First-principles data

We ran r2SCAN+rVV10 with HSE06 band edges on the tetragonal strontium molybdate (001)/tetragonal silver tetrafluoroaurate (100) heterojunction and found that its valence offset (film less substrate) is -0.48 eV and its conduction offset (film less substrate) is 2.40 eV.

We ran r2SCAN+rVV10 with HSE06 band edges on the cubic zirconia (110)/M'-GdTaO₄ (001) heterojunction (remark: 4f levels left out) and found that its valence offset (film less substrate) is 0.775 eV and its conduction offset (film less substrate) is 0.168 eV.